Calculated properties

Crystal	Space group	Case	Theory	Result
monoclinic Mo2WRu4Co	C2/m	pressure: 10 GPa	r2SCAN meta-GGA	maximum first-shell Ru–neighbour separation r_max 2.692 Å; change in cell volume -3.004 %
tetragonal Sr2Pt3AuGa4	P-4m2	-1% equibiaxial strain in (001)	MACE-MPA-0 (machine-learned potential)	strain energy Es 0.660 meV per atom; half-trace of the in-plane stress tensor (compression negative) -0.502 GPa
rhombohedral In2AlVO6	R3	-	r2SCAN+U	n-type DOS effective mass 0.49 m_0; effective density of states in the conduction band at room temperature 8.7e+18 cm^-3; E(next same-spin CB) − E(lowest CB) 0.28 eV; hole effective mass 5.6 m_0; hole DOS mass mdh 6.4 m_0; hole effective density of states (Nv) at room temperature 4e+20 cm^-3
YCo2Al	Pmma	-	r2SCAN meta-GGA	imaginary part of the dielectric constant due to interband transitions at 0.5 eV 61; imaginary part of the dielectric constant due to interband transitions at 0.75 eV 60; imaginary part of the dielectric constant due to interband transitions at 1 eV 36; imaginary part of the dielectric constant due to interband transitions at 1.25 eV 27; imaginary part of the dielectric constant due to interband transitions at 1.5 eV 22; imaginary part of the dielectric constant due to interband transitions at 2 eV 21
HfGe2O6	C2/c	O vacancy, site 8f at 0.13 0.49 0.95	r2SCAN with HSE06 band edges	zero-phonon line (ZPL) for hole capture at q = -1 4.92 eV; reorganization energy for hole capture by the q = -1 defect 1.18 eV; mean phonon energy ħω for hole capture at q = -1 66 meV; crossing-point barrier for nonradiative multiphonon hole capture by the center in charge state -1 2.96 eV; luminescence peak if a centre of charge -1 captures a hole radiatively 3.74 eV; PL band width W(300 K) for hole capture by the -1 state 0.71 eV
orthorhombic CePtGa4	Cmcm	-	r2SCAN meta-GGA	cell volume per atom 18.9 Å^3/atom
rhombohedral KAg2BiCl6	R3	-	r2SCAN+rVV10	n-type DOS effective mass 3.1 m_0; effective density of states in the conduction band at room temperature 1.4e+20 cm^-3; energy offset of the second conduction band from the first 0.39 eV; hole effective mass 1.7 m_0; hole DOS mass mdh 7.1 m_0; hole effective density of states (Nv) at room temperature 4.8e+20 cm^-3
monoclinic Zn2Sn2As3N	C2	point defect Ni_Sn	r2SCAN with HSE06 band edges	unpaired-electron count n_unp at a net charge of 0 2